Simulation summary

With r2SCAN+rVV10, we obtain for a film of Al$_4$CO$_4$ (010) (Cmc2$_1$) on SnS (100) (Pnma) an ideal work of separation (W$_{sep}$) of 0.286 J/m2, a shortest film–substrate distance of 2.80 Å and an interface dipole potential of -0.261 eV.